Q: What does DFT-r2SCAN give for triclinic Sc4MgLi2Ge2Si6O24 (space group P-1)?
A: The density is 3.24 g/cm³, the decomposition energy ΔEd (compound minus competing phases) is 39 meV per atom and the cohesion energy is 6.20 eV per atom.